Calculations on monoclinic CoInNi4 (Pm, #6) with GGA-PBEsol yield a unit cell volume of 71.49 Å³ and a number of atoms in the cell of 6.

Calculations on monoclinic VWSb4 (Cm, #8) with AM05 yield a unit cell volume (12 atoms) of 251.7 Å³.

Calculations on orthorhombic MoRu6Ga5 (Immm, #71) with r²SCAN yield a unit cell volume (Z = 2) of 328.3 Å³.

With MACE-MPA-0 (machine-learned potential), we obtain for monoclinic Co2Pt2GeSi3 (Pm, #6) a unit cell volume of 110.7 Å³ and a number of formula units Z of 1.

With rev-vdW-DF2, we obtain for orthorhombic WMo2VO8 (Pmm2, #25) a unit cell volume of 135.0 Å³ and a number of formula units Z of 1.

Calculations on NaCl-type copper(I) iodide with r²SCAN yield a unit cell volume of 186.5 Å³ and a number of formula units Z of 4.

Calculations on monoclinic ZrNb2Co (P21/m, #11) with r²SCAN yield a unit cell volume of 139.8 Å³ and a number of formula units Z of 2.

Calculations on tetragonal KNaCaY2ZrSb2SeCl2 (P4/nmm, #129) with LDA yield a unit cell volume (22 atoms) of 559.9 Å³.